The (111) surface of V2Sb24O41 (P222) was studied in r²SCAN (remark: perhaps lowered by a distortion), where its surface energy equals 0.34 J/m2.
Within revTPSS, PaNbO5 (Pnma) is found to have an atomic volume of 14.3 Å³ per atom.
Within r2SCAN + spin-orbit coupling, mobile electrons in Li2VO2(PO4) (Pna2_1) (remark: The electrons are so heavy that they may hop rather than move in bands, which the calculation assumes) is found to have a Seebeck coefficient (1e+18 cm⁻³ doping, 300 K) of -753 μV/K, a Seebeck coefficient (1e+19 cm⁻³ doping, 300 K) of -554 μV/K, a Seebeck coefficient (1e+20 cm⁻³ doping, 300 K) of -356 μV/K and a Seebeck coefficient (1e+21 cm⁻³ doping, 300 K) of -158 μV/K.
Within HSE, Sn3SeS2 (C2/c) is found to have a theoretical SOC-corrected band gap of 0.12 eV.
Within r²SCAN, NaBiCr2O8 (I-4m2) is found to have a shortest Cr–O distance of 1.64 Å, a shortest Bi–O distance of 2.38 Å and a shortest Na–O distance of 2.40 Å.
Within GGA-PBEsol, CaPdS2O (Cmcm) is found to have a frequency of the lowest Γ-point optical mode (negative values denote imaginary frequencies) of -104.3 1/cm.
Within r²SCAN, Sr4Sn3O10 (I4/mmm) is found to have a highest polar longitudinal optical phonon frequency of 783 1/cm.
Within GGA-PBEsol, ScRh4Ga3 (Pmmm) is found to have a formation enthalpy of -0.85 eV/atom.